fcc Fe in Fm-3m / SevenNet-l3i5 (machine-learned potential) / conventional cell volume (4 atoms) 42.64 Å³
Lu₂O₂Se (lutetium oxyselenide) in No. 164 / TM / conventional cell volume 81.25 Å³ / number of atoms in the cell 5
Ba2FeO4 in Cmce / r2SCAN+U / conventional cell volume (28 atoms) 424.2 Å³ / volume per atom 15.15 Å³
MgCuSn in No. 186 / DFT-r2SCAN / conventional cell volume 116.5 Å³ / number of formula units Z 2
Ag2Te2Se in C2/m / DFT-HSE06 / conventional cell volume 262.8 Å³ / number of atoms in the cell 10
Co₂TiI₇ in No. 12 / r2SCAN+U+rVV10 / conventional cell volume 1334 Å³ / number of formula units Z 4
CuCl₂ (copper(II) chloride) in No. 58 / DFT-r2SCAN / conventional cell volume 135.3 Å³ / number of atoms in the cell 6
Mg₁₄AlSi in No. 187 / DFT-r2SCAN / conventional cell volume 340.3 Å³ / number of formula units Z 1